A sheet of SnGeSe4 (space group P21/m) (N = 2 layers) was studied in HSE06+D3, where its cleaving energy equals 0.23 J/m^2.